[DFT (PBE)] orthorhombic intermetallic LaAuZn in Pnma, No. 62 (remark: metallic, and in good metals electrons carry most of the heat): average sound velocity vm = 1.64 km s⁻¹, fastest elastic wave speed in any crystal direction = 3.62 km s⁻¹, slowest speed of sound in any crystal direction = 1.26 km s⁻¹, acoustic impedance Z (polycrystal) = 29.6 MRayl, κ_min (Cahill, 300 K) = 0.40 W m-1 K-1